DFT results

crystal & symmetry & case & theory & remark & result \\
\hline
monoclinic ScAg₅F₈ & No. 5 & conduction-band electrons & HSE06 with spin–orbit coupling & - & Seebeck coefficient at 300 K (doping 1e+18 per cm³) -413 μV/K; Seebeck coefficient at 300 K (doping 1e+19 per cm³) -222 μV/K; Seebeck coefficient at 300 K (doping 1e+20 per cm³) -73 μV/K \\
pabstite (SnBaSi₃O₉) & - & - & DFT-r2SCAN & - & elastic constant (C11) 188 GPa; elastic constant (C12) 75.5 GPa; elastic constant (C13) 85.6 GPa; elastic constant (C33) 202 GPa; elastic constant (C44) 54.3 GPa \\
NiSi2 on Cd2SeTe(110) & - & - & r²SCAN with HSE06 band edges & this method failed a lab check: a barrier's change between two contacts on one III–V crystal; this method failed a lab check: a barrier's change between two nitrides or other such compounds on Si or Ge & electron barrier 0.0968 eV; hole barrier 1.00 eV \\
orthorhombic AgRbS₄ & No. 19 & - & r²SCAN+rVV10 & - & electrons per atom (filled shells, Rb 4p) 6.0; band centre from the valence band top (filled shells, Rb 4p) -10.79 eV; electrons per atom (filled shells, Ag 4d) 9.8; band centre from the valence band top (filled shells, Ag 4d) -3.43 eV; electrons per atom (filled shells, S 3p) 4.4; band centre from the valence band top (filled shells, S 3p) -3.48 eV \\
orthorhombic Ga₂InN₃ & No. 36 & Mg_Ga, in equilibrium with the host's decomposition products & r²SCAN with HSE06 band edges & further charges may be stable & formation energy with Fermi level in mid gap 0.99 eV \\
tetragonal InMg₃ & No. 139 & - & DFT-r2SCAN & - & states at the Fermi level per eV per atom of its element (In 5s) 0.062; states at the Fermi level per eV per atom of its element (In 5p) 0.54 \\
Sr2Au3InGe4 & P-4m2 & - & DFT-r2SCAN & - & mean interband ε2 from 800 to 2500 nm 29 \\
trigonal Pt₂Hf₃SSe₉ & No. 156 & under uniaxial strain of -1% in the [11̄00] direction & r²SCAN+rVV10 & - & lattice constant a 3.693 Å; lattice constant c 29.66 Å; density 7.860 g/cm³; mean distance to the nearest neighbour 2.580 Å; shortest distance from Hf to its first shell of neighbours 2.542 Å; longest distance from Hf to its first shell of neighbours 2.675 Å \\
orthorhombic PdMnCuO₄ & No. 74 & - & r²SCAN+U & - & mean Bader basin volume (Cu) 12.7 Å³; mean Bader basin volume (Mn) 8.0 Å³; mean Bader basin volume (Pd) 11.1 Å³; mean Bader basin volume (O) 11.4 Å³ \\
orthorhombic SnPdNb₆ & No. 65 & - & DFT-r2SCAN & - & permittivity at 633 nm (ε1) -2.1; permittivity at 633 nm (ε2) 33 \\
triclinic Ag₄TlF₇ & No. 2 & - & DFT-r2SCAN & - & mean Bader charge (Tl) 1.94 e; mean Bader charge (Ag) 0.76 e; mean Bader charge (F) -0.71 e \\
tetragonal Al₇Ta₈ & No. 136 & - & DFT-r2SCAN & - & nearest neighbours (Ta–Ta) 2.62 Å; nearest neighbours (Al–Al) 2.69 Å; nearest neighbours (Ta–Al) 2.72 Å \\
tetragonal Nb₅Se₄ & No. 87 & inner-shell 3d5/2 electrons of Se atoms & DFT-HSE06 & - & binding energy from the Fermi level 54.78 eV \\
monoclinic C₄H₁₆CaCl₂N₈O₄ & No. 14 & - & r²SCAN+rVV10 & - & energy above hull 11 meV/atom; cohesive energy 4.29 eV/atom; density 1.67 g/cm³ \\
monoclinic MgMoO₄ (magnesium molybdate) & No. 15 & - & DFT-HSE06 & - & computed layer band gap 4.77 eV \\
D022 hafnium trialuminide & No. 139 & - & DFT-r2SCAN & - & resistivity at 300 K 9.5 μΩ cm \\